Calculated properties

LiGaBr4 (space group P21/c, No. 14) by r2SCAN+rVV10 -> bulk elastic modulus 14 GPa
TiNb2Mo5 (space group I4/mmm, No. 139) by DFT (r2SCAN) -> bulk elastic modulus 228 GPa
SrCu2SbF8 (space group P-1) by SevenNet-l3i5 (machine-learned potential) -> bulk elastic modulus 46 GPa
U3O8(OH)2 (space group P-1, No. 2) by DFT (r2SCAN) -> bulk elastic modulus 59 GPa
AgMnAs2O7 (space group C2, No. 5) by r2SCAN+U -> bulk elastic modulus 100 GPa
Y5Pd4Pt (space group P4/mmm, No. 123) by DFT (r2SCAN) -> bulk elastic modulus 102 GPa
SrPbSn2O6 (space group Imm2, No. 44) by SevenNet-0+D3(BJ) (machine-learned potential) -> bulk elastic modulus 152 GPa
FeSc4SbO10 (space group Pm, No. 6) by r2SCAN+U -> bulk elastic modulus 174 GPa
Ta2W3Re2 (space group I4/mmm, No. 139) by DFT (r2SCAN) -> bulk elastic modulus 305 GPa
La2OSeF2 (space group R-3m, No. 166) by DFT (r2SCAN) -> bulk elastic modulus 98 GPa
CrRu2Rh2 (space group R-3m, No. 166) by DFT (r2SCAN) -> bulk elastic modulus 253 GPa
TiWGe2Si2 (space group F222) by DFT (r2SCAN) -> bulk elastic modulus 161 GPa
Ba2Zn(PO4)2 (space group C2/m, No. 12) by DFT (r2SCAN) -> bulk elastic modulus 67 GPa
TiCu2 (space group P6/mmm, No. 191) by DFT-PBEsol -> bulk elastic modulus 153 GPa
Mg2CoV2O8 (space group Cmce) by r2SCAN+U -> bulk elastic modulus 124 GPa
ordered Mg0.5Hg0.25Zn0.25S (space group I-42m, No. 121) by DFT (r2SCAN) -> bulk elastic modulus 63 GPa